Calculated properties

U3CaO10 [P1]; r2SCAN; density: 6.62 g/cm³; cohesive energy: 6.65 eV/atom
CoLaGe2 [Cmcm]; r2SCAN; density: 7.42 g/cm³; states at Fermi level: 0.51 per eV per atom
stibioclaudetite (SbAsO3) [P21/c]; r²SCAN+rVV10; density: 5.12 g/cm³; energy above competing phases: -15 meV/atom; cohesive energy: 4.27 eV/atom
SrKSb [P63/mmc]; r²SCAN+rVV10; density: 3.97 g/cm³; energy above competing phases: -46 meV/atom; cohesive energy: 2.88 eV/atom
Ru2FeHf [Fm-3m]; r2SCAN; density: 12.04 g/cm³; energy above competing phases: 83 meV/atom; cohesive energy: 6.25 eV/atom; states at Fermi level: 0.66 per eV per atom
NaMnF4 [P2/c]; r²SCAN+U+rVV10; density: 3.41 g/cm³; energy above competing phases: 15 meV/atom
BaTl2F4 [I4/mmm]; PBE; density: 6.01 g/cm³; energy above competing phases: 0 meV/atom; cohesive energy: 4.16 eV/atom
Nb3SrO6 [Immm]; r2SCAN; density: 6.08 g/cm³; cohesive energy: 6.65 eV/atom; states at Fermi level: 0.18 per eV per atom
AlNa2BO4 [I-4]; r2SCAN; density: 2.99 g/cm³; energy above competing phases: 49 meV/atom; cohesive energy: 5.49 eV/atom
Ba2AuAs [Cmcm]; r2SCAN; density: 6.70 g/cm³; energy above competing phases: 166 meV/atom; cohesive energy: 3.59 eV/atom; states at Fermi level: 0.09 per eV per atom
wakefieldite (VYO4); r2SCAN; density: 4.24 g/cm³; energy above competing phases: -200 meV/atom; cohesive energy: 6.65 eV/atom; vs lab value: density 4.25 g/cm³ (zircon, calculated from X-ray cell)
LuMnN2 [I-42d]; r2SCAN; density: 8.78 g/cm³; energy above competing phases: 278 meV/atom; cohesive energy: 5.33 eV/atom
NiTiCs2H6 [P4/mmm]; r²SCAN+rVV10; density: 4.70 g/cm³; energy above competing phases: 290 meV/atom; cohesive energy: 2.62 eV/atom; states at Fermi level: 0.18 per eV per atom
BaNiIn2 [Cmcm]; r2SCAN; density: 6.59 g/cm³; cohesive energy: 3.22 eV/atom; states at Fermi level: 0.75 per eV per atom
NdNiSb2 [P4/nmm]; r2SCAN; density: 7.86 g/cm³; energy above competing phases: 44 meV/atom; states at Fermi level: 0.57 per eV per atom
half-Heusler NiTiSb; r2SCAN; density: 7.34 g/cm³; energy above competing phases: 52 meV/atom; cohesive energy: 4.52 eV/atom; states at Fermi level: 0.74 per eV per atom